Task: estimate the HSE06 result for C20H30Cl2O2P2Pt (P-1).
Answer: theoretical min. direct gap 4.29 eV, theoretical E_gap with SO coupling 4.18 eV and theoretical minimum vertical band gap in the presence of SOC 4.22 eV